[r2SCAN+D3(BJ)] S4 Sn1 Zr1 (space group No. 10): density = 4.061 g/cc, nearest-neighbor distance averaged over all atoms = 2.554 Å, a-axis length = 5.903 Å, unit-cell edge length b = 3.654 Å, lattice parameter c = 6.415 Å, lattice angle β of the conventional cell = 91.50 deg
[r2SCAN with HSE06's opening] amorphous SiO2/largely crystalline HfO2 with a layer of Dy-Lu oxide containing 50% Dy and 50% Lu (remark: a learned potential made the glass; 4f levels left out): theoretical electronic band gap of the slab model = 4.971 eV